Simulation summary

At the HSEsol level, Cu3In2GaSe6 (C2) shows a cell volume V of 1107 Å³ and a number of atoms in the cell of 48.
At the r²SCAN+rVV10 level, L12 Ni<sub>3</sub>Ge shows a unit cell volume (Z = 1) of 43.64 Å³.
At the MS-PBEl level, hexagonal BaZrAs<sub>2</sub> (P6<sub>3</sub>/mmc) shows a volume of the conventional unit cell (8 atoms) of 214.9 Å³.
At the r2SCAN meta-GGA level, rhombohedral PtSi<sub>3</sub> (R-3m) shows a unit cell volume (hexagonal axes, 96 atoms) of 1686 Å³.
According to r²SCAN+rVV10, Y2Re2I (R-3m) has a cell volume V (hexagonal axes) of 391.8 Å³ and a number of atoms in the cell of 15.
According to r2SCAN meta-GGA, trigonal Nb<sub>2</sub>Si<sub>3</sub>C<sub>5</sub> (P3m1) has a unit-cell volume of 119.2 Å³ and a number of atoms in the cell of 10.
According to PET-OMAD-S (machine-learned potential), hexagonal BeHfSi (P6<sub>3</sub>/mmc) has a cell volume (6 atoms) of 83.02 Å³ and a volume per atom of 13.84 Å³.
According to GGA-PBEsol, monoclinic Cs<sub>4</sub>AuI<sub>2</sub>Cl (P2/m) has a unit cell volume of 391.4 Å³ and a number of formula units Z of 1.
According to GGA-PBEsol, cubic NbAl<sub>12</sub> (Im-3) has a unit cell volume of 441.2 Å³ and a number of formula units Z of 2.
At the HSEsol level, Cs12Pb11ZnBr24Cl12 (P1) shows a unit-cell volume of 2166 Å³, a number of atoms in the cell of 60 and a volume per atom of 36.10 Å³.
At the optB88-vdW level, rhombohedral Li<sub>3</sub>Al<sub>2</sub> (R-3m) shows a unit-cell volume (hexagonal axes) of 241.8 Å³ and a number of atoms in the cell of 15.
At the GGA-PBEsol level, Sr2CeWS6 (P4/mmm) shows a volume of the conventional unit cell (10 atoms) of 244.3 Å³.
According to PET-OMat-S (machine-learned potential), hexagonal ReFe<sub>9</sub> (P-6m2) has a unit cell volume of 114.3 Å³ and a number of formula units Z of 1.
At the GGA-PBEsol level, tetragonal KRbS (P4<sub>2</sub>/mmc) shows a unit-cell volume (Z = 2) of 211.4 Å³.
According to r2SCAN meta-GGA, tetragonal Ba<sub>5</sub>Sr<sub>4</sub>Mg (P4/mmm) has a unit cell volume of 580.5 Å³, a number of formula units Z of 1 and a volume per atom of 58.05 Å³.
At the PBE+D3(BJ) level, Al4Se3S (P3m1) shows a unit cell volume of 190.2 Å³ and a number of formula units Z of 1.
At the r2SCAN meta-GGA level, orthorhombic HfMn<sub>2</sub>B<sub>4</sub> (Immm) shows a volume of the unit cell (Z = 2) of 129.1 Å³ and a volume per atom of 9.220 Å³.
According to HSE06 hybrid DFT, Ba2CuAgGe6 (Amm2) has a unit cell volume (20 atoms) of 443.0 Å³.
According to PET-MAD-S 1.6 (machine-learned potential), orthorhombic Ta<sub>6</sub>MoW<sub>3</sub> (Amm2) has a conventional cell volume of 341.8 Å³ and a number of formula units Z of 2.
According to DFT-LDA, monoclinic IrNiSi<sub>4</sub> (C2/m) has a cell volume of 168.3 Å³ and a number of atoms in the cell of 12.
According to r2SCAN meta-GGA, orthorhombic SrCa<sub>2</sub>Mg (Cmcm) has a cell volume V of 663.8 Å³, a number of atoms in the cell of 16 and a volume per atom of 41.49 Å³.
At the GGA-PBE level, monoclinic IrPd<sub>3</sub>Si<sub>4</sub> (Pm) shows a unit cell volume of 119.2 Å³ and a number of atoms in the cell of 8.
At the B3LYP+SOC level, chalcopyrite CdSiAs<sub>2</sub> (I-42d) shows a unit cell volume (16 atoms) of 401.3 Å³.
According to GGA-PBE, orthorhombic Ta<sub>4</sub>NbB<sub>4</sub> (Immm) has a volume of the conventional unit cell (18 atoms) of 219.2 Å³ and a volume per atom of 12.18 Å³.